pyrite-type RhSe2
functional: HSEsol
cell volume V: 209.9 Å³
number of formula units Z: 4

RbScMgBr6 in P312, #149
functional: r2SCAN
volume of the conventional unit cell (Z = 1): 317.4 Å³

CaHfN2 in R-3m, #166
functional: r2SCAN
volume of the unit cell (hexagonal axes): 190.9 Å³
number of atoms in the cell: 12

GaB3N2As2 in Imm2, #44
functional: r²SCAN+D3(BJ)
unit cell volume (16 atoms): 248.1 Å³
volume per atom: 15.51 Å³

Sr2CdBi2 in Cmc2_1, #36
functional: r²SCAN0
unit cell volume: 709.0 Å³
number of formula units Z: 4

Fe3IrNi2B6 in Amm2, #38
functional: PBE
conventional cell volume (24 atoms): 202.3 Å³

Y2AgSi in Fm-3m, #225
functional: HSE06
unit cell volume (Z = 4): 359.4 Å³
volume per atom: 22.46 Å³

Ni8Bi8SI2 in Pmmn, #59
functional: r²SCAN+rVV10
volume of the conventional unit cell: 908.6 Å³
number of atoms in the cell: 38
volume per atom: 23.91 Å³